{"formula": "TlUBr₆", "sg": "Cc", "xc": "HSE06", "computed band gap [eV]": 2.76}
{"formula": "dicalcium germanide", "sg": "P6̄2m", "xc": "HSE06", "computed band gap [eV]": 0.33}
{"formula": "Pb₂La₂O₇", "sg": "Fd3̄m", "xc": "HSE06", "computed band gap [eV]": 2.14}
{"formula": "TaCoSe₅", "sg": "Cmcm", "case": "+0.75% uniaxial deformation along [100]", "xc": "HISS", "computed band gap [eV]": 0.00}